Crystal, Symmetry, Method, ⟨d⟩ from the Ti site to its 7 NNs [angstrom]
WMo2Ti3B6, "C2, no. 5", r2SCAN, 2.355